First-principles data

r²SCAN+U run on KVOF3 [No. 12] finished: shear modulus of elasticity = 21.3 GPa, E = 53.4 GPa, negative ratio of transverse to axial strain = 0.25, density = 3.05 g/cm3, inverse volume compressibility = 34.0 GPa, universal anisotropic index = 0.88
r²SCAN+rVV10 with HSE06 band edges run on Ta6O13(TeO3)2 [No. 176], chlorine substitutional on oxygen, site 12i at 0.06 0.63 0.56, in the growth that favours it most finished: defect formation energy with EF halfway between the VBM and CBM = 0.81 eV
HSE06 + SOC run on Ag6Te2Se [C2/m] finished: ni at 300 K = 5e+17 per cm³, ni at 600 K = 3.8e+18 per cm³, ni at 900 K = 1e+19 per cm³
HSE06 hybrid DFT run on Cd2BeO3 [No. 36], beryllium interstitial (remark: further charges may be stable) finished: (2+/+) level relative to the valence band maximum = 2.03 eV, (2+/+) level's depth below the conduction band minimum = 0.12 eV, (+/0) level relative to the valence band maximum = 2.12 eV, (+/0) level's depth below the conduction band minimum = 0.03 eV
r2SCAN meta-GGA run on Ni3ZnB2 [No. 12] finished: magnetic moment per atom = 0.00 μB/atom
HSE06 + SOC run on interface of Al0.25Ga0.75As0.5625P0.1875Sb0.25 with germanium, pseudomorphic on Ge(110) (remark: this method failed a lab check: barrier for electrons) finished: conduction band offset ΔEc (positive if lower in the first layer) = -0.244 eV
r²SCAN+rVV10 run on MgHgCd2S4 [No. 121] finished: K/G = 3.78, longitudinal elastic wave velocity (vl) = 4.14 km s⁻¹, transverse wave speed cT = 1.83 km s⁻¹, average sound speed v_avg = 2.06 km s⁻¹, Debye temp. = 212 K, minimum lattice contribution to the thermal conductivity = 0.51 W/m·K
r²SCAN+rVV10 run on Tl3Sb2AsTe6 [No. 12] finished: valence-band hole effective mass at an angle of 2° to the reciprocal axis c* = 0.19 mₑ, hole effective mass perpendicular to that direction = 0.16 mₑ